Simulation summary

Calculations on ZrCu2TeS2 (No. 12) with r²SCAN shifted to the HSE06 gap yield a refractive index n along [010] at λ = 589 nm of 3.18, a refractive index nearly perpendicular to (100) at a wavelength of 589 nm of 3.35 and an index of refraction at 589 nm for light polarized 4° from the c-axis of 3.64.
With r²SCAN, we obtain for Ag5Zn2Al4 (C2/m) a bulk elastic modulus of 95 GPa.
With r²SCAN, we obtain for CsRhCdH6 (P312) an E_above_hull of 0.0 meV atom⁻¹, a cohesive energy per atom of 2.58 eV per atom and a mass density of 4.37 g/cm3.
With r²SCAN, we obtain for the (0001) surface of Ba3Y4O9 (R32) (ending in Y over 3 O, from the bulk band edges) a surface electron affinity χ of -1.63 eV.